We ran r2SCAN on a (1 0 0)-oriented surface of Al8O5(BO4)(BO3)3 (C2/m, no. 12) (outermost layer O (out of 3 O), subsurface O (out of AlO5), half a plane of Al, O, AlO4 (out of AlO5), 2 O (out of 3 O) and B) and found that its surface energy is 1.16 J/m².
When the (21-30) surface of C40 TaSi2 (P6422) is calculated with r2SCAN, the surface energy is 2.36 J/m².
We ran r2SCAN on the (110) surface of AgMnS2 (I-42d) and found that its surface energy is 0.51 J/m².
We ran r2SCAN on a (10-13)-oriented surface of ScOs2BC2 (P63/mmc, no. 194) and found that its surface energy is 2.15 J/m².